compound  symmetry  theory  remark  LO phonon frequency at Γ [cm^-1]  experiment
ZnMn2O4  I41/amd  B3LYP  the highest of several in any direction  722  -
wurtzite ZnO  -  r2SCANh  the highest of several in any direction  588  zone-centre LO phonon = 17.4 THz